First-principles data

- BaMo6Te8 (R-3, rhombohedral): r2SCAN+rVV10 volume 26.2 Å³ per atom
- LiGdPo2 (R-3m, rhombohedral): HSE calculated least direct gap 1.52 eV
- Pd7Te4 (P21212, orthorhombic): r²SCAN states at the Fermi level per eV per atom of its element (Pd 4d) 0.35, states at the Fermi level per eV per atom of its element (Te 5s) 0.037, states at the Fermi level per eV per atom of its element (Te 5p) 0.47
- Ba4Ti3O10 (Fmm2), Fe on Ti's site, site 8c at 0 0.14 0.49, in the growth that favours it most: r2SCAN with HSE06 band edges formation energy with Fermi level at valence band top (charge -1) 2.04 eV
- CrIr2Pd (R-3m): r²SCAN interband ε2 (3 eV) 20, interband ε2 (5 eV) 6.7
- CaLaPt4Sn2 (P-6m2, hexagonal): r²SCAN unscreened plasma energy of free electrons 5.12 eV, least unscreened plasma energy over polarisations 4.09 eV, lowest plasmon 12.70 eV, plasmonic quality −ε1/ε2 at 633 nm 0.35, sunlight absorbed by an opaque piece 39 %, daylight through a 10 nm film 42 %
- Ag2MgAlS4 (I-4, tetragonal): r²SCAN field gradient Vzz (Mg) -0.34 ×10²¹ V/m², field gradient's asymmetry (Mg) 0.00, quadrupole coupling size (Mg) 1.62 MHz, highest NQR line (Mg) 0.487 MHz, field gradient Vzz (Al) 0.09 ×10²¹ V/m², field gradient's asymmetry (Al) 0.00
- Ni3In2Bi (P6/mmm, hexagonal), P6/mmm configuration, 33% heteroatomic pairs: r²SCAN (remark: doubtful: a label or description may not fit the structure that was computed) density of states within about 0.4 eV of the Fermi level 0.473 states/eV per atom, energy relative to the P-6m2 order 24.98 meV/atom
- Pt2IrTe6 (P-31m): r2SCAN+rVV10 volume 24.7 Å³ per atom
- ZrGeO4 (Pmn21, orthorhombic), with the lattice vectors of TiGeO4: rev-vdW-DF2 calculated band gap 2.81 eV
- Hf3CoNi2 (P4/mmm, tetragonal): r2SCAN+SOC orbital moments (spins along c, Co) 0.062 μB, orbital moments (spins along c, Ni) 0.004 μB, orbital moments (spins along a, Co) 0.065 μB
- Ba3Al3N5 (P-1, triclinic): r²SCAN elastic constant (C11) 180 GPa, elastic constant (C12) 60.4 GPa, elastic constant (C13) 54.9 GPa, elastic constant (C22) 174 GPa, elastic constant (C23) 81.5 GPa, elastic constant (C33) 170 GPa